Computed values

We ran DFT-PBEsol on Cs₂KAgF₆ (Fm3̄m, No. 225) and found that its volume of the unit cell (40 atoms) is 771.6 Å³.
When Na₂RuClBr₅ (I4mm, No. 107) is calculated with DFT-r2SCAN, the volume of the unit cell (18 atoms) is 563.0 Å³.
When Ti₃ReNi₂ (P4/mmm, No. 123) is calculated with r2SCAN+rVV10, the volume of the unit cell is 83.07 Å³ and the number of formula units Z is 1.
When PtGaSi (P4/nmm, No. 129) is calculated with optB86b-vdW, the volume of the unit cell (6 atoms) is 101.5 Å³.